Calculated properties

C3 Si2 Ti1 (P3m1, trigonal) (biaxial ε<sub>∥</sub> = +0.75%, (0001) plane) was studied in DFT (PBEsol), where its E<sub>strain</sub> equals 1.555 meV atom⁻¹ and its average in-plane normal stress (+ tensile, − compressive) equals 3.367 GPa. Within DFT (PBE), ordered Si<sub>0.5</sub>Ge<sub>0.5</sub> (R-3m, rhombohedral) (under uniaxial strain of +1% in the [11-20] direction) is found to have an E<sub>strain</sub> of 0.907 meV atom⁻¹ and a uniaxial stress (tension positive) of 1.336 GPa. rock-salt TiC (Fm-3m) (+0.8% biaxial strain in the (001) plane) was studied in MEAM (force field), where its E<sub>strain</sub> equals 2.461 meV atom⁻¹ and its average in-plane normal stress (+ tensile, − compressive) equals 4.490 GPa. SnSi5 (I-4m2) (-3% biaxial strain in the (001) plane) was studied in GFN1-xTB (tight binding), where its E<sub>strain</sub> equals 15.84 meV atom⁻¹ and its average in-plane normal stress (+ tensile, − compressive) equals -3.702 GPa. Co2 Ni1 Si4 Ti2 (P3m1, trigonal) (biaxial ε<sub>∥</sub> = -1.5%, (11-20) plane) was studied in MACE-MPA-0 (machine-learned potential), where its E<sub>strain</sub> equals 4.612 meV atom⁻¹ and its average in-plane normal stress (+ tensile, − compressive) equals -3.672 GPa. Within MACE-MPA-0+D3(BJ) (machine-learned potential), Ge3Si3N8 (Pm) (+2.25% biaxial strain in the (001) plane, other dimensions held) is found to have an E<sub>strain</sub> of 17.12 meV atom⁻¹ and an average in-plane normal stress (+ tensile, − compressive) of 10.09 GPa. Within MACE-MPA-0+D3(BJ) (machine-learned potential), Al1 La2 O6 Sc1 (I4/m, tetragonal) (under uniaxial strain of -1% in the [100] direction) is found to have an E<sub>strain</sub> of 0.903 meV atom⁻¹ and a uniaxial stress (tension positive) of -2.436 GPa. Within non-SCC DFTB (tight binding), stishovite (SiO2) (P42/mnm) (+1% uniaxial strain along [110]) is found to have an E<sub>strain</sub> of 1.437 meV atom⁻¹ and a uniaxial stress (tension positive) of 6.077 GPa. Within PET-OMAD-S (machine-learned potential), B2 N1 P1 (P3m1, trigonal) (shear strain of +3.6% between the [11-20] and [1-100] directions) is found to have an E<sub>strain</sub> of 5.147 meV atom⁻¹ and a shear stress of 5.139 GPa. 19H-SiC (P3m1, trigonal) (biaxial ε<sub>∥</sub> = -1.5%, (0001) plane) was studied in DFT (r2SCAN), where its E<sub>strain</sub> equals 9.500 meV atom⁻¹ and its average in-plane normal stress (+ tensile, − compressive) equals -10.02 GPa. Cl3 La2 N1 (Ibam, orthorhombic) (+1% equibiaxial strain in (001), other strain components zero) was studied in DFT (PBE), where its E<sub>strain</sub> equals 1.510 meV atom⁻¹ and its average in-plane normal stress (+ tensile, − compressive) equals 0.934 GPa. rutile RuO<sub>2</sub> (under uniaxial strain of +0.75% in the [110] direction) was studied in SevenNet-0 (machine-learned potential), where its E<sub>strain</sub> equals 0.355 meV atom⁻¹ and its uniaxial stress (tension positive) equals 1.424 GPa.